Computed values

- K14Fe4O13 (P2_1/c): r²SCAN+U magnetic moment 0.00 μB/formula unit
- CuCrVO7 (Cc): GGA-PBE net magnetic moment 0.00 μB per formula unit